[DFT-r2SCAN] K2Na2Cd4Bi3As (I4mm): unit cell volume (24 atoms) = 728.9 Å³
[DFT-PBEsol] tin lead germanide SnPb3Ge4 (P-43m): unit cell volume (Z = 1) = 245.1 Å³, volume per atom = 30.64 Å³
[r²SCAN+rVV10] NaBe4P3 (P-3m1): unit cell volume (8 atoms) = 117.6 Å³
[DFT-PBE] ZrO2 (P42/nmc): unit cell volume (6 atoms) = 69.29 Å³
[DFT-r2SCAN] CaTiSiO5 (C2/c): unit cell volume (32 atoms) = 368.3 Å³
[SCAN] RhGe (rhodium germanide) (Pm-3m): unit cell volume = 27.99 Å³, number of atoms in the cell = 2, volume per atom = 14.00 Å³
[DFT-PBEsol] PbCdSn2Se4 (Cccm): unit cell volume (32 atoms) = 828.9 Å³, volume per atom = 25.90 Å³
[DFT-r2SCAN] lithium chromium manganese phosphide Li4CrMn2P3 (Cmme): unit cell volume = 594.8 Å³, number of formula units Z = 4
[vdW-DF-cx] molybdenum cobalt phosphide Mo2CoP (Amm2): unit cell volume = 105.0 Å³, number of formula units Z = 2, volume per atom = 13.13 Å³
[MACE-MPA-0 (machine-learned potential)] ScNi (Pm-3m): unit cell volume = 32.01 Å³, number of atoms in the cell = 2
[DFT-r2SCAN] intermetallic Mn3CuAg (P4/nmm): unit cell volume = 147.2 Å³, number of formula units Z = 2, volume per atom = 14.72 Å³
[DFT-r2SCAN] intermetallic PtNiAl2 (I4/mmm): unit cell volume = 211.6 Å³, number of atoms in the cell = 16, volume per atom = 13.22 Å³
[DFT-r2SCAN] intermetallic CoIr2Pd2 (I4/mmm): unit cell volume (Z = 2) = 139.7 Å³, volume per atom = 13.97 Å³
[DFT-HSE06] LaGdCuTiO6 (P2_1): unit cell volume (20 atoms) = 241.6 Å³, volume per atom = 12.08 Å³
[rMS-RPBEl] Cu2AgInTiSe4 (P-42m): unit cell volume = 232.2 Å³, number of formula units Z = 1
[r²SCAN+SOC] PaIr3 (Pm-3m): unit cell volume (Z = 1) = 67.11 Å³
[SG4] MgGa2SiAs4 (C2): unit cell volume (Z = 2) = 366.8 Å³, volume per atom = 22.93 Å³
[DFT-PBEsol] palladium mercury selenide Pd5HgSe (P4/mmm): unit cell volume (7 atoms) = 112.6 Å³
[DFT-r2SCAN] neodymium rhodium silicide Nd2RhSi3 (P6/mmm): unit cell volume (12 atoms) = 247.9 Å³
[vdW-DF] SrZrO3 (Cmcm): unit cell volume (Z = 8) = 586.9 Å³
[DFT-r2SCAN] tantalum molybdenum carbide Ta2MoC2 (P4/mmm): unit cell volume = 242.6 Å³, number of formula units Z = 4
[PBE+D3(BJ)] 1T-tin diselenide (P-3m1): unit cell volume = 76.41 Å³, number of formula units Z = 1, volume per atom = 25.47 Å³
[DFT-PBEsol] Pb2Si7C (R3m): unit cell volume (hexagonal axes, Z = 3) = 637.9 Å³
[DFT-r2SCAN] lutetium bismuth aluminum oxide Lu7Bi8AlO32 (C2): unit cell volume = 1193 Å³, number of atoms in the cell = 96
[PET-OMat-S (machine-learned potential)] Fe2Pt2PdMn2Ni (C2/m): unit cell volume (Z = 2) = 219.7 Å³
[DFT-r2SCAN] lanthanum gallium nitride LaGaN2 (P3_121): unit cell volume (Z = 3) = 182.6 Å³
[DFT-r2SCAN] Sc2Nb4In3C3 (C2/c): unit cell volume = 793.0 Å³, number of atoms in the cell = 48
[r²SCAN+U] Cu7Ni4Ti2VO14 (C2/m): unit cell volume (56 atoms) = 620.5 Å³, volume per atom = 11.08 Å³
[r²SCAN+rVV10] CuSeO3 (copper selenite) (C2/m): unit cell volume (Z = 4) = 267.4 Å³
[DFT-HSE06] Cu2CdGeSe2Te2 (P1): unit cell volume (Z = 1) = 208.2 Å³
[LAK] C15 NbCr2 (Fd-3m): unit cell volume = 344.6 Å³, number of atoms in the cell = 24, volume per atom = 14.36 Å³
[DFT (LDA)] SrTiO3 (STO) (P4mm): unit cell volume = 57.59 Å³, number of atoms in the cell = 5